formula	symmetry	case	functional	remark	maximum stable defect charge q [e]	lower limit of the stable charge-state range [e]
diamond cubic Si	Fd-3m, no. 227	interstitial oxygen neighboring zinc on a lattice site (O_i–Zn_Si)	DFT-HSE06	shallow levels aren't counted	0	-2